compound & space group & case & method & remark & result \\
\hline
Cd2Zn2TeSe3 & C2 & temp. 300 K & r²SCAN+rVV10 & - & a-axis lattice thermal conductivity of a single 100 nm grain 2.3 W m⁻¹ K⁻¹; b-axis κ_ph within one 100 nm crystallite 2.5 W m⁻¹ K⁻¹; c-axis lattice thermal conductivity of a single 100 nm grain 2.5 W m⁻¹ K⁻¹ \\
Sr3Al2Sn4 & C2/m & - & r²SCAN & - & density of states at the Fermi level with spin-orbit coupling 0.08 per eV per atom \\
FeNi2Zn & Cmmm & - & r²SCAN & - & total magnetic moment per atom 1.0 μB per atom \\
Li5AsS4Br2 & Amm2 & - & r²SCAN & - & r2SCAN-calculated gap in the absence of spin-orbit effects 2.42 eV \\
Ga3AlP2Sb2 & Cmm2 & uniaxial [001] strain of +4.5% & r²SCAN & - & strain energy E_s 12.85 meV per atom; longitudinal stress in uniaxial tension (+) or compression (−) 3.876 GPa \\
AgIn2PSe2 & I-4m2 & selenium on the phosphorus site (SeP) & HSE06 & - & donor level (+/0) above E_v 0.85 eV; donor level (+/0) below E_c 0.01 eV \\
W2Fe3P & P63/mmc & - & r²SCAN & doubtful & formation energy -0.1 eV per atom \\
Tl3SbS3 & R3m & electrons & HSE06 + spin-orbit coupling & - & Seebeck coefficient at room temperature and a carrier concentration of 1e+18 cm⁻³ -470 μV K⁻¹; Seebeck coefficient at room temperature and a carrier concentration of 1e+19 cm⁻³ -276 μV K⁻¹; Seebeck coefficient at room temperature and a carrier concentration of 1e+20 cm⁻³ -112 μV K⁻¹; Seebeck coefficient at room temperature and a carrier concentration of 1e+21 cm⁻³ -33 μV K⁻¹ \\
Ca3Ni7Zn2 & R-3m & - & r²SCAN & - & phonon cutoff energy 33 meV \\
AgPd2S3 & P-3m1 & - & r²SCAN & - & DOS effective mass m_d* of the conduction band 0.86 m_0; N_c at room temperature 2e+19 cm⁻³; energy separation to the next conduction band 1.18 eV; m_h 0.77 m_0; m*_DOS,h 1.9 m_0; effective density of states for holes at room temperature 6.5e+19 cm⁻³ \\
Ti6FeSb2 & P-62m & - & r²SCAN & - & reflectance at a wavelength of 450 nm 49 %; reflectance at a wavelength of 550 nm 50 %; reflectance at a wavelength of 633 nm 53 %; reflectance at a wavelength of 650 nm 54 % \\
CsNaAgI3 & P21/m & - & r²SCAN+rVV10 & - & E_hull 19 meV per atom; cohesive energy per atom 2.74 eV per atom; mass per unit volume 4.49 g cm⁻³; ΔH_f (incl. SOC) -1.154 eV per atom \\